Ni<sub>3</sub>Cr<sub>2</sub>O<sub>6</sub> (C2/m, no. 12) | r²SCAN+U | mass density 5.83 g/cm³
alpha-CdSO4 (Pmn21) | PBE | mass density 4.42 g/cm³ | E<sub>compound</sub> − E<sub>competing</sub> phases 10 meV/atom | energy of cohesion 4.05 eV per atom [experimental value: density = 4.691 g/cm³ (given as specific gravity)]
Mn<sub>2</sub>CrCl<sub>6</sub> (Pnnm, no. 58) | r²SCAN+U | mass density 3.05 g/cm³
NaPb<sub>2</sub>SbS<sub>4</sub> (C2, no. 5) | r²SCAN+rVV10 | mass density 5.77 g/cm³ | E<sub>compound</sub> − E<sub>competing</sub> phases 30 meV/atom | energy of cohesion 3.52 eV per atom
LiPt<sub>2</sub>Cu (Pmm2, no. 25) | r2SCAN | mass density 14.04 g/cm³ | energy of cohesion 4.61 eV per atom | D(E<sub>F</sub>) 0.341 per eV per atom
CsRa2Br5 (I4/mcm) | PBE | mass density 4.82 g/cm³ | energy of cohesion 3.36 eV per atom
YbAgSn (P-6m2, no. 187) | r2SCAN | mass density 9.30 g/cm³ | E<sub>compound</sub> − E<sub>competing</sub> phases -54 meV/atom | energy of cohesion 3.30 eV per atom | D(E<sub>F</sub>) 0.82 per eV per atom
Hf<sub>5</sub>MnTe<sub>2</sub> (I4/mcm, no. 140) | r²SCAN+rVV10 | mass density 12.25 g/cm³ | E<sub>compound</sub> − E<sub>competing</sub> phases 47 meV/atom | energy of cohesion 5.67 eV per atom | D(E<sub>F</sub>) 0.64 per eV per atom
CaYAl4 (F-43m) | r2SCAN | mass density 3.18 g/cm³ | E<sub>compound</sub> − E<sub>competing</sub> phases 17 meV/atom | energy of cohesion 3.88 eV per atom | D(E<sub>F</sub>) 0.51 per eV per atom
Fe<sub>2</sub>Co<sub>4</sub>AlSi (P4/mmm, no. 123) | r2SCAN | mass density 7.50 g/cm³ | E<sub>compound</sub> − E<sub>competing</sub> phases -7 meV/atom | energy of cohesion 4.99 eV per atom | D(E<sub>F</sub>) 0.17 per eV per atom
BaCd(CO<sub>3</sub>)<sub>2</sub> (P2<sub>1</sub>/m, no. 11) | r2SCAN | mass density 4.71 g/cm³ | energy of cohesion 5.49 eV per atom
KNO<sub>3</sub> (R3m, no. 160) | r2SCAN | mass density 2.17 g/cm³ | E<sub>compound</sub> − E<sub>competing</sub> phases -143 meV/atom [experimental value: KNO3 (saltpeter, Pnma): density = 2.11 g/cm³ (283.8 K)]
Sb<sub>2</sub>As<sub>2</sub>Se<sub>5</sub>I<sub>2</sub> (C2, no. 5) | r²SCAN+rVV10 | mass density 5.17 g/cm³ | E<sub>compound</sub> − E<sub>competing</sub> phases 70 meV/atom | energy of cohesion 2.75 eV per atom
Cu<sub>4</sub>FeS<sub>12</sub> (P2/m, no. 10) | PBE | mass density 4.00 g/cm³ | E<sub>compound</sub> − E<sub>competing</sub> phases 84 meV/atom | energy of cohesion 3.38 eV per atom | D(E<sub>F</sub>) 0.61 per eV per atom
(CNCl)<sub>3</sub>(CO<sub>2</sub>) (Pmm2, no. 25) | r2SCAN | mass density 1.57 g/cm³ | E<sub>compound</sub> − E<sub>competing</sub> phases 345 meV/atom | energy of cohesion 4.61 eV per atom
rock salt CrS | r²SCAN+rVV10 | mass density 4.39 g/cm³ | E<sub>compound</sub> − E<sub>competing</sub> phases 2 meV/atom | energy of cohesion 4.32 eV per atom | D(E<sub>F</sub>) 0.37 per eV per atom [experimental value: CrS (monoclinic, C2/c): density = 4.14 g/cm³; CrS (phase not stated): cohesive energy = 824 kJ/mol, or 4.27 eV per atom (heats of formation)]
K3Sb (P63/mmc) | r²SCAN+rVV10 | mass density 2.36 g/cm³ | E<sub>compound</sub> − E<sub>competing</sub> phases -67 meV/atom | energy of cohesion 1.94 eV per atom [experimental value: density = 2.35 g/cm³ (hexagonal, calculated from crystal structure)]
Cs<sub>2</sub>FeO<sub>3</sub> (Cmcm, no. 63) | r²SCAN+U | mass density 5.29 g/cm³
CsScTe<sub>2</sub> (R-3m, no. 166) | r²SCAN+rVV10 | mass density 5.07 g/cm³ | energy of cohesion 3.98 eV per atom
Hf<sub>3</sub>AlN (Cmcm, no. 63) | r2SCAN | mass density 11.52 g/cm³ | E<sub>compound</sub> − E<sub>competing</sub> phases -35 meV/atom | energy of cohesion 6.54 eV per atom | D(E<sub>F</sub>) 0.46 per eV per atom [experimental value: Hf3AlN (phase not stated): density = 11.2 g/cm³ (ceramic)]
Ti<sub>3</sub>Mo<sub>3</sub>Ge<sub>2</sub> (R32, no. 155) | r²SCAN+rVV10 | mass density 7.88 g/cm³ | E<sub>compound</sub> − E<sub>competing</sub> phases 58 meV/atom | energy of cohesion 5.54 eV per atom | D(E<sub>F</sub>) 0.80 per eV per atom
Li<sub>10</sub>Mn<sub>8</sub>Ni<sub>9</sub>Ge<sub>9</sub> (I-4m2, no. 119) | r2SCAN | mass density 6.36 g/cm³ | E<sub>compound</sub> − E<sub>competing</sub> phases 5 meV/atom | energy of cohesion 3.64 eV per atom | D(E<sub>F</sub>) 0.28 per eV per atom
AgBI<sub>4</sub> (Aea2, no. 41) | r²SCAN+rVV10 | mass density 4.87 g/cm³ | energy of cohesion 2.64 eV per atom
LaCeFe<sub>2</sub>O<sub>6</sub> (Pmc2<sub>1</sub>, no. 26) | r²SCAN+U | mass density 6.65 g/cm³ | E<sub>compound</sub> − E<sub>competing</sub> phases 32 meV/atom